First-principles data

When SnSiO3 (space group Pm-3m) is calculated with DFT (PBE), the formation energy is -1.69 eV/atom.
When UMn<sub>3</sub>B<sub>2</sub> (space group P6/mmm) is calculated with r2SCAN meta-GGA, the formation energy is -0.30 eV/atom.
We ran r2SCAN meta-GGA on AuInS<sub>2</sub> (space group P6<sub>3</sub>/mmc) and found that its formation energy is -0.53 eV/atom.
We ran r2SCAN+rVV10 on 12R-PbI<sub>2</sub> and found that its formation energy is -0.73 eV/atom. In experiments on PbI2 (P-3m1), the formation enthalpy is -175.48 kJ/mol (298 K).
We ran r2SCAN+U on NaNi2TeO6 (space group C2221) and found that its formation energy is -1.31 eV/atom.
We ran DFT (PBE) on NiAs-type NiTe and found that its formation energy is -0.17 eV/atom. In the lab, it shows a formation enthalpy of -35.6 kJ/mol (hexagonal, 298 K).
We ran r2SCAN+D3 on Bi2IBr (space group C2/m) and found that its formation energy is -0.43 eV/atom.
We ran DFT (PBE) on WOsB8 (space group Pmma) and found that its formation energy is -0.13 eV/atom.
When LiAlTe<sub>2</sub> (space group Pmc2<sub>1</sub>) is calculated with r2SCAN+D4, the formation energy is -0.82 eV/atom.
When MoRuNiAl (space group P4mm) is calculated with DFT (PBEsol), the formation energy is -0.31 eV/atom.
When Ba4TlGa (space group P4/mmm) is calculated with r2SCAN meta-GGA, the formation energy is -0.35 eV/atom.
We ran r2SCAN+rVV10 on ScBC (space group P6<sub>3</sub>/mmc) and found that its formation energy is -0.69 eV/atom.